Calculated properties

SrLa2Au3 (Cmmm); r2SCAN; C11: 88.7 GPa; C12: 53.5 GPa; C13: 48.5 GPa; C22: 84.3 GPa; C23: 41.1 GPa; C33: 88.9 GPa